Computed values

## titania-II
r2SCAN results
Fröhlich binding energy for holes: 225 meV
binding energy E$_{b}$ of the Frohlich electron polaron: 235 meV